Calculated properties

Task: estimate the r²SCAN+U result for triclinic Mn3RhO6 in P1, No. 1.
Answer: unit cell volume 104.3 Å³, number of formula units Z 1 and volume per atom 10.43 Å³

Task: estimate the r²SCAN result for trigonal CuAuBi2 in P-3m1, No. 164.
Answer: unit cell volume (Z = 1) 93.92 Å³

Task: estimate the LDA result for TiSi in Cmmm.
Answer: unit cell volume (4 atoms) 55.16 Å³

Task: estimate the LDA result for orthorhombic europium(III) fluoride.
Answer: unit cell volume (Z = 4) 192.3 Å³

Q: What does PET-OMat-S (machine-learned potential) give for tetragonal Pt4NiCu3 in P4/mmm, No. 123?
A: The unit cell volume is 109.5 Å³, the number of formula units Z is 1 and the volume per atom is 13.69 Å³.

Task: estimate the vdW-DF3-opt2 result for monoclinic Zn2Ge2TeSe in Pm, No. 6.
Answer: unit cell volume (6 atoms) 128.1 Å³

Q: What does r²SCAN+rVV10 give for monoclinic ScBr2Cl in C2/m, No. 12?
A: The unit cell volume is 464.6 Å³ and the number of formula units Z is 4.

Task: estimate the optB88-vdW result for cubic AgSnSb in F-43m, No. 216.
Answer: unit cell volume 331.6 Å³ and number of formula units Z 4

Q: What does MACE-MPA-0 (machine-learned potential) give for MgNbGa2 in P4/mmm?
A: The unit cell volume (Z = 1) is 66.91 Å³ and the volume per atom is 16.73 Å³.

Q: What does r²SCAN give for tetragonal BaAg2GeS4 in I-42m, No. 121?
A: The unit cell volume (16 atoms) is 379.4 Å³.

Task: estimate the GGA-PBEsol result for triclinic Zn3SnHg2S6 in P1, No. 1.
Answer: unit cell volume 275.1 Å³, number of formula units Z 1 and volume per atom 22.92 Å³

Task: estimate the GGA-PBE result for cubic CrGa4 in Im-3m, No. 229.
Answer: unit cell volume 183.7 Å³ and number of atoms in the cell 10

Q: What does GGA-PBE give for tetragonal Tb2PdNi2 in P4/mbm, No. 127?
A: The unit cell volume is 186.4 Å³ and the number of atoms in the cell is 10.

Q: What does r²SCAN give for monoclinic SrNi2P3 in P2_1/c, No. 14?
A: The unit cell volume (Z = 4) is 451.0 Å³.

Q: What does HSE give for rhombohedral Sr4PdAg3 in R-3m, No. 166?
A: The unit cell volume (hexagonal axes, 24 atoms) is 716.1 Å³.

Task: estimate the PET-OMat-S (machine-learned potential) result for monoclinic ordered MgS0.75Te0.25 in Cm, No. 8.
Answer: unit cell volume 409.4 Å³ and number of atoms in the cell 16

Q: What does r²SCAN+U give for rhombohedral Li7UO6 in R3, No. 146?
A: The unit cell volume (hexagonal axes, 42 atoms) is 426.7 Å³.

Task: estimate the LDA result for orthorhombic Zr3GeO8 in Amm2, No. 38.
Answer: unit cell volume 256.1 Å³ and number of formula units Z 2

Task: estimate the r²SCAN result for trigonal Al2InN3 in P-3m1, No. 164.
Answer: unit cell volume (Z = 1) 58.13 Å³ and volume per atom 9.689 Å³

Q: What does LDA give for cubic Ac2ZnSn in Fm-3m, No. 225?
A: The unit cell volume (Z = 4) is 479.4 Å³.

Task: estimate the r²SCAN+rVV10 result for tetragonal BaCuTe2 in P4/nmm, No. 129.
Answer: unit cell volume (Z = 2) 242.9 Å³ and volume per atom 30.36 Å³

Q: What does GGA-PBEsol give for rhombohedral LaSc2GaO6 in R3, No. 146?
A: The unit cell volume (hexagonal axes) is 356.1 Å³, the number of formula units Z is 3 and the volume per atom is 11.87 Å³.

Task: estimate the r²SCAN result for rhombohedral Ca3NiPd2Pt6 in R-3m, No. 166.
Answer: unit cell volume (hexagonal axes, Z = 3) 642.6 Å³

Task: estimate the LDA result for CrAl3 in I4/mmm.
Answer: unit cell volume 109.3 Å³, number of formula units Z 2 and volume per atom 13.66 Å³

Task: estimate the r²SCAN result for hexagonal V3SiC2 in P6_3/mmc, No. 194.
Answer: unit cell volume 125.3 Å³ and number of formula units Z 2

Task: estimate the r²SCAN result for monoclinic K2SnI4 in C2/m, No. 12.
Answer: unit cell volume 1381 Å³, number of formula units Z 4 and volume per atom 49.33 Å³

Task: estimate the r²SCAN result for hexagonal Mg3Au in P6_3cm, No. 185.
Answer: unit cell volume (24 atoms) 477.1 Å³ and volume per atom 19.88 Å³

Q: What does CHGNet 0.3.0 (machine-learned potential) give for rhombohedral RhCo in R-3m, No. 166?
A: The unit cell volume (hexagonal axes, 6 atoms) is 76.29 Å³.

Q: What does r²SCAN+rVV10 give for orthorhombic Rb9Sc8O16 in Pmm2, No. 25?
A: The unit cell volume (Z = 1) is 595.3 Å³ and the volume per atom is 18.04 Å³.

Q: What does GGA-PBEsol give for orthorhombic Ba4Pd4Te3Se in Imm2, No. 44?
A: The unit cell volume (24 atoms) is 653.9 Å³.

Task: estimate the GGA-PBEsol result for rhombohedral Ta2ZnC in R-3m, No. 166.
Answer: unit cell volume (hexagonal axes, 12 atoms) 167.8 Å³

Q: What does r²SCAN+rVV10 give for Nb3Se5Cl7 in P21/m?
A: The unit cell volume (Z = 2) is 747.0 Å³.